Simulation summary

With r2SCAN, we obtain for V<sub>5</sub>Ru<sub>2</sub> [C2/m, No. 12] a single-crystal elastic constant C46 of -1.5 GPa.
With r2SCAN+rVV10, we obtain for LaYAs [I4/mmm, No. 139] a real part of the relative permittivity at 633 nm of -0.03 and an ε″(633 nm) of 10.
With r2SCAN+rVV10, we obtain for melt-quenched amorphous Hf<sub>27.5</sub>Si<sub>5.4</sub>Zr<sub>2.9</sub>O<sub>50.2</sub>N<sub>14.1</sub> (remark: a learned potential made the glass; this method failed its lab check; its conductivities tend to be low) a harmonic (Allen-Feldman) thermal conductivity at 600 K of 0.853 W/mK.
With HSE06, we obtain for Bi<sub>3</sub>GaO [Pm-3m, No. 221] a D(E) averaged from about 0.2 eV below to about 0.2 eV above E<sub>F</sub> of 0.783 states/eV per atom.
Calculations on TiV<sub>5</sub> [Cmmm, No. 65] with rVV10 yield a D(E) averaged from about 0.2 eV below to about 0.2 eV above E<sub>F</sub> of 1.741 states/eV per atom.
Calculations on Ba2PdRhO6 [C2/m] with r2SCAN yield a total magnetic moment per atom of 0.10 μ_B/atom.
With HSE06, we obtain for SrCaPd2Al4Si2 [C2] (+1.2% biaxial strain in the (100) plane) a calculated energy band gap of 0.00 eV.
Calculations on (NO)(PF6) [P212121] with HSE06 yield a calculated energy band gap of 4.90 eV.
Calculations on IrAuZn<sub>2</sub> [P4/mmm, No. 123] with r2SCAN yield a real part of the relative permittivity at 633 nm of 2.4 and an ε″(633 nm) of 19.
With r2SCAN+U, we obtain for CuMnTeO6 [P42nm] an E<sub>form</sub> of -1.30 eV/atom.
Calculations on Na<sub>2</sub>AuSb [Cmcm, No. 63] with r2SCAN+rVV10 with HSE06 band edges yield a p-type doping limit above the VBM of -0.58 eV and an n-type pinning energy below the conduction band minimum of -0.87 eV.
With HSE06, we obtain for a neutral vacancy on the Ni sublattice in Mg<sub>2</sub>Ni<sub>3</sub>B [R-3m, No. 166] (24-atom cell, μ<sub>i</sub> = μ<sub>i</sub>(pure element)) (remark: doubtful: it includes the strain energy of another functional's geometry) an energy of formation of 1.79 eV.